Within r2SCAN, Ba2Sn3Ge (space group Pmm2) is found to have a CIELAB lightness L* of 71, an a* value of -1, a b* value of -1 and a chroma C* of 2.
Ca2AlSi (space group P21/m) was studied in r2SCAN, where its CIELAB lightness L* equals 72, its a* value equals 3, its b* value equals 3 and its chroma C* equals 4.